Computed values

NbTi$_{2}$C$_{3}$ (space group P$\bar{3}$m1) was studied in r2SCAN+SOC, where its unit cell volume (Z = 1) equals 63.15 Å³. ordered Hf$_{0.4}$Ti$_{0.6}$N (space group C2/m) was studied in DFT (PBE), where its unit cell volume (20 atoms) equals 210.9 Å³. TaNb$_{2}$C$_{3}$ (space group P$\bar{3}$m1) was studied in DFT (PBE), where its unit cell volume (Z = 1) equals 67.35 Å³. Within r2SCAN meta-GGA, K2HgTe2 (space group C2/m) is found to have a unit cell volume of 440.4 Å³ and a number of formula units Z of 2.